* hexagonal Nb2CN [P6_3/mmc]: r2SCAN meta-GGA ΔH_f -0.93 eV/atom
* tetragonal Al2SiTe [I-42d]: r²SCAN+rVV10 ΔH_f -0.18 eV/atom
* monoclinic C7H7N3O2 [Pc]: r²SCAN+rVV10 ΔH_f -0.04 eV/atom
* monoclinic Cu2La2Si [C2/m]: r2SCAN meta-GGA ΔH_f -0.41 eV/atom
* triclinic Ca2BaSi3O9 [P-1]: r2SCAN meta-GGA ΔH_f -3.27 eV/atom
* CaRu2Ga3 [Cmcm]: r2SCAN meta-GGA ΔH_f -0.43 eV/atom
* trigonal AlNaS2 [P-3m1]: DFT-LDA ΔH_f -1.33 eV/atom
* rhombohedral Ga2ZnGeO6 [R3]: DFT (PBEsol) ΔH_f -1.81 eV/atom
* La5Ge3 [P63/mcm]: MACE-MPA-0 (a learned potential that was trained on PBE), at its own relaxed structure and not DFT's ΔH_f -0.72 eV/atom
* rhombohedral ThHTeI [R3m]: r²SCAN+rVV10 ΔH_f -1.26 eV/atom
* orthorhombic Sn2Pb2S3Te [Pmm2]: BEEF-vdW ΔH_f -0.48 eV/atom
* AgGaSe2 [Amm2]: DFT (PBEsol) ΔH_f -0.21 eV/atom [experiment: AgGaSe2 (I-42d): formation enthalpy -239.4 kJ/mol (298 K, EMF)]
* monoclinic Pt2Ir5La12 [C2/m]: r2SCAN meta-GGA ΔH_f -0.73 eV/atom
* orthorhombic Mn2SrO4 [Pbcm]: r²SCAN+U ΔH_f -2.41 eV/atom
* GeB3 [Imma]: r2SCAN meta-GGA ΔH_f -0.01 eV/atom
* V2CSn [R-3m]: SevenNet-0 (machine-learned potential) ΔH_f -0.41 eV/atom
* trigonal Hg2Mg2Te3I2 [P-3m1]: r²SCAN+rVV10 ΔH_f -0.61 eV/atom
* orthorhombic Au4ZnSc [Cmmm]: TM ΔH_f -0.42 eV/atom
* Mn2Ni3 [R-3m]: SOGGA11 (remark: doubtful: it includes the strain energy of another functional's geometry) ΔH_f 0.12 eV/atom
* tetragonal AuRuZr2 [P4/mmm]: r2SCAN meta-GGA ΔH_f -0.58 eV/atom
* orthorhombic PdY5Sb2 [Pnma]: r²SCAN+rVV10 ΔH_f -0.97 eV/atom
* orthorhombic TbBO3 [Ama2]: r2SCAN meta-GGA ΔH_f -3.30 eV/atom
* weberite-type NbLa3O7 [Pnma]: r2SCAN meta-GGA ΔH_f -3.58 eV/atom
* orthorhombic Th2Ge3Sb [Cmmm]: r2SCAN meta-GGA ΔH_f -0.74 eV/atom